Computed values

formula, symmetry, case, observed, theory, remark, result
ZnTe, F-43m, P on Te's site next to P on Te's site, -, HSE06, -, total spin moment for q = +1 1 μ_B; total spin moment for q = -2 0 μ_B
Rb2KSbF6, R3, -, -, r2SCAN, -, average Bader volume of Rb 27.2 Å^3; average Bader volume of K 20.2 Å^3; average Bader volume of Sb 17.6 Å^3; average Bader volume of F 17.3 Å^3
MgSn4Te5, R-3m, "(11-20) surface, 6.6 Å film", -, HSE03, -, calculated Eg 0.18 eV
rhombohedral Bi, R-3m, -, bulk modulus 31 GPa (polycrystal), "optB88-vdW, Reuss's bound, as under hydrostatic pressure", -, bulk modulus 31 GPa
LiBiF6, R-3, -, -, r2SCAN, -, electron Fröhlich coupling constant 4.94; conduction-band polaron binding energy 261 meV; polaronic electron mass 4.9 m₀; mean energy of the longitudinal polar phonons 49 meV
(ZnO)0.883(In2O3)0.117 glass, -, -, -, r2SCAN+rVV10, a learned potential made the glass; this method failed its lab check; its conductivities tend to be low, Allen–Feldman thermal conductivity κAF at T = 600 K 0.878 W/(m·K)
K2NaIrH6, Fm-3m, -, -, r2SCAN, -, a-axis lattice constant 8.020 Å; calculated density 3.855 g/cm3; mean NN distance 1.981 Å; shortest Ir nearest-neighbour distance 1.682 Å; d_max from Ir to its first coordination shell 1.682 Å
"R-3m LiCoO2(10-14) on Pm-3m SrTiO3(110), fit 2", -, -, -, r2SCAN+rVV10, -, work of separation W_sep 0.866 J/m2; smallest cross-interface atomic separation 1.89 Å; interface dipole (ID) 0.133 eV
C5H6ClNO5, P-1, -, -, r2SCAN+rVV10, -, average Bader volume of C 9.8 Å^3; average Bader volume of H 4.2 Å^3; average Bader volume of O 16.3 Å^3; average Bader volume of N 12.2 Å^3; average Bader volume of Cl 5.5 Å^3
BaGa2GeO6, C2/c, -, -, r2SCAN shifted to the HSE06 gap, -, "refractive index n at 589 nm for polarisation normal to (100) 1.73; real part of the refractive index for E ∥ b at 589 nm 1.73; n (E ∥ c, λ = 589 nm) 1.82"
SnGe2S6, Fdd2, -, -, HSE06, -, calculated Eg 3.40 eV
HfZrGe2O8, I-4m2, -, -, r2SCAN, signs depend on the cell's orientation, piezoelectric matrix element e15 (stress-charge form) 0.04 C m⁻²; piezoelectric matrix element e31 (stress-charge form) -0.01 C m⁻²
MgCuAs, P4/nmm, T = 300 K, -, r2SCAN, -, lattice thermal conductivity κL 1.6 W/(m·K); isotopically pure lattice thermal conductivity 1.7 W/(m·K); lattice thermal conductivity κL for 100 nm grains 1.3 W/(m·K); thermal diffusivity due to phonons 0.68 mm²/s; constant-volume heat capacity 2.40 MJ/(m³ K); heat-capacity-weighted anharmonic linewidth-to-frequency ratio in percent 6.8
Ag4Sn2Te5, R-3m, -, -, r2SCAN+rVV10, -, first-neighbor distance r(Ag–Te) 2.70 Å; first-neighbor distance r(Sn–Te) 3.12 Å
SrMgAu2, P4/mmm, -, -, HSE06, -, lowest ω_opt(Γ) (< 0 if imaginary) 53.21 1/cm
K2Rh2USe6, C2/m, -, -, r2SCAN+rVV10, -, E_hull 42 meV/atom; cohesive energy per atom 4.32 eV per atom; calculated density 5.83 g/cm3; ΔEf with SOC -1.071 eV per atom